formula  symmetry  system  theory  remark  S (600 K, doping 1e+18 cm⁻³) [μV K⁻¹]  S (600 K, doping 1e+19 cm⁻³) [μV K⁻¹]  S (600 K, doping 1e+20 cm⁻³) [μV K⁻¹]  S (600 K, doping 1e+21 cm⁻³) [μV K⁻¹]
Zr2NiRuSb2  I-42d  electrons in the conduction band  r2SCAN + SOC  The undoped crystal's own electrons and holes change the coefficient by 10 μV/K or more up to 10¹⁸ per cm³ at 600 K and up to 10¹⁹ at 900 K, and the second set's often at heavier doping and lower temperature too. Those values hang on the gap, and on giving electrons and holes the same relaxation time. HSE06 gives these bands a gap of 0.83 eV  -565  -416  -226  -76
Sr6YAl(BO3)6  R-3  holes  r2SCAN + SOC  The holes are so heavy that they may hop rather than move in bands, which the calculation assumes  842  643  445  246
C12H2AgBr2N4  P-1  electrons in the conduction band  r2SCAN + SOC  The undoped crystal's own electrons and holes change the coefficient by 10 μV/K or more up to 10¹⁸ per cm³ at 300 K, up to 10²⁰ at 600 K and up to 10²⁰ at 900 K, and the second set's often at heavier doping and lower temperature too. Those values, of which some even have their sign reversed, hang on the gap, and on giving electrons and holes the same relaxation time. r2SCAN usually makes a gap too narrow. HSE06 gives these bands a gap of 0.55 eV  51  -16  -227  -64
β-tridymite SiO2  P63/mmc  holes  r2SCAN + SOC  -  817  619  420  222